We ran r2SCAN+SOC on Pb3Si5 (lead silicide) [Pmm2, no. 25] and found that its volume of the unit cell is 213.4 Å³ and its number of formula units Z is 1. When zinc blende boron monophosphide is calculated with PBEsol, the unit-cell volume (8 atoms) is 92.38 Å³ and the volume per atom is 11.55 Å³. We ran LDA on GaInAsBi [R3m, no. 160] and found that its cell volume V (hexagonal axes) is 353.7 Å³, its number of atoms in the cell is 12 and its volume per atom is 29.48 Å³. When MgCr2O4 (magnesium chromite) [Fd-3m, no. 227] is calculated with r2SCAN+rVV10, the unit cell volume (56 atoms) is 574.6 Å³. When MgBeH4 (magnesium beryllium hydride) [C222_1, no. 20] is calculated with HSE06, the unit cell volume (24 atoms) is 254.6 Å³. When MgCuAs [P3m1] is calculated with PBEsol, the conventional cell volume is 104.4 Å³ and the number of atoms in the cell is 6. We ran r2SCAN on filled skutterudite KFe4Sb12 and found that its conventional cell volume (34 atoms) is 792.2 Å³. We ran r2SCAN on BaCa4Te5 [C2/m] and found that its volume of the unit cell is 694.2 Å³ and its number of formula units Z is 2.